Formula  Symmetry  Method  Remark  Total spin moment [μB/formula unit]
MnFe2Ni3  P2/m  WC  another spin order may be lower  8.45
Ag2Ga2Te3Se  C2  r2SCAN+rVV10  -  0.00
monoclinic chromic chloride  -  PBE  -  3.0
TiGeO4  F-43m  r2SCAN  -  0.00
Cd3ZnNb4O14  C2  PBEsol  -  0.00
La2ZnSiO6  R-3  r2SCAN  -  0.00
Ce3In  Pm-3m  LDA  -  0.92
Dy2Ta3Ge4  Pnma  r2SCAN  4f moments left out  0.00
Sr2Ag(AsO4)2  C2/m  r2SCAN  -  0.00
NiFe2Se4  C2/m  PBEsol  other calculations of this phase find no net moment  1.24
Na2Ag2SnS4  Ibam  r2SCAN+rVV10  -  0.00
ZnCrIrO6  P4_2nm  r2SCAN  -  0.00